Y4Ni2Ag5 (space group P2/m, no. 10) by DFT (r2SCAN) => Y 4d PDOS at E_F (states/eV/Y atom) 1.07, Ni 3d PDOS at E_F (states/eV/Ni atom) 0.37, Ag 4d PDOS at E_F (states/eV/Ag atom) 0.047
Zr6SiAs2 (space group P-62m, no. 189) by DFT (r2SCAN) => Zr 4d PDOS at E_F (states/eV/Zr atom) 0.37, Si 3p PDOS at E_F (states/eV/Si atom) 0.044, As 4s PDOS at E_F (states/eV/As atom) 0.002, As 4p PDOS at E_F (states/eV/As atom) 0.043
Rh5Ir2Zn (space group I4/mmm) by DFT (r2SCAN) => Rh 4d PDOS at E_F (states/eV/Rh atom) 1.05, Ir 5d PDOS at E_F (states/eV/Ir atom) 1.27, Zn 3d PDOS at E_F (states/eV/Zn atom) 0.033
Ag2SbAsTe4 (space group P2/m, no. 10) by r2SCAN+rVV10 => Te 5p PDOS at E_F (states/eV/Te atom) 0.29
CaY2Ag2 (space group P4/mbm, no. 127) by DFT (r2SCAN) => Ca 3d PDOS at E_F (states/eV/Ca atom) 0.56, Y 4d PDOS at E_F (states/eV/Y atom) 1.66, Ag 4d PDOS at E_F (states/eV/Ag atom) 0.044
La4Ni2InB6 (space group R-3m) by DFT (r2SCAN) => La 5d PDOS at E_F (states/eV/La atom) 0.47, La 4f PDOS at E_F (states/eV/La atom) 0.090, Ni 3d PDOS at E_F (states/eV/Ni atom) 0.22, In 5s PDOS at E_F (states/eV/In atom) 0.075, In 5p PDOS at E_F (states/eV/In atom) 0.40, B 2p PDOS at E_F (states/eV/B atom) 0.098
La3Rh2 (space group P-3m1, no. 164) by DFT (r2SCAN) => La 5d PDOS at E_F (states/eV/La atom) 0.86, La 4f PDOS at E_F (states/eV/La atom) 0.074, Rh 4d PDOS at E_F (states/eV/Rh atom) 0.14
BaZnGe (space group P6_3/mmc, no. 194) by DFT (r2SCAN) => Ba 5d PDOS at E_F (states/eV/Ba atom) 0.26, Zn 3d PDOS at E_F (states/eV/Zn atom) 0.005, Ge 4s PDOS at E_F (states/eV/Ge atom) 0.001, Ge 4p PDOS at E_F (states/eV/Ge atom) 0.17
Mg3Rh2In2 (space group R-3m, no. 166) by DFT (r2SCAN) => Rh 4d PDOS at E_F (states/eV/Rh atom) 0.62, In 5s PDOS at E_F (states/eV/In atom) 0.064, In 5p PDOS at E_F (states/eV/In atom) 0.60
YHfGe (space group I4/mmm, no. 139) by DFT (r2SCAN) => Y 4d PDOS at E_F (states/eV/Y atom) 0.63, Hf 5d PDOS at E_F (states/eV/Hf atom) 1.06, Ge 4s PDOS at E_F (states/eV/Ge atom) 0.007, Ge 4p PDOS at E_F (states/eV/Ge atom) 0.17
Zn2In2Sn (space group P2/m, no. 10) by DFT (r2SCAN) => Zn 3d PDOS at E_F (states/eV/Zn atom) 0.009, In 5s PDOS at E_F (states/eV/In atom) 0.13, In 5p PDOS at E_F (states/eV/In atom) 0.35, Sn 5s PDOS at E_F (states/eV/Sn atom) 0.073, Sn 5p PDOS at E_F (states/eV/Sn atom) 0.45
Sc2Pt7Al12 (space group P-6) by DFT (r2SCAN) => Sc 3d PDOS at E_F (states/eV/Sc atom) 0.66, Pt 5d PDOS at E_F (states/eV/Pt atom) 0.16, Al 3p PDOS at E_F (states/eV/Al atom) 0.27